Calculated properties

r2SCAN predicts that LiCo2Ge (Fm-3m) has a states at the Fermi level of 0.33 per eV per atom.

r2SCAN gives Ti2GeC (R-3m) a states at the Fermi level of 0.54 per eV per atom.

r2SCAN predicts that CoInTaSe3 (P2_1/m) has a states at the Fermi level of 0.18 per eV per atom.

r2SCAN predicts that ZrRuSi (Pnma) has a states at the Fermi level of 0.31 per eV per atom.

r2SCAN predicts that ErPtAs (P6_3/mmc) has a states at the Fermi level of 0.21 per eV per atom.

r2SCAN predicts that CaScPd2 (P4/mmm) has a states at the Fermi level of 0.53 per eV per atom.

r2SCAN gives Au13Zn3 (P4mm) a states at the Fermi level of 0.26 per eV per atom.

r2SCAN gives Sc6Pd5Zn (Cmmm) a states at the Fermi level of 0.62 per eV per atom.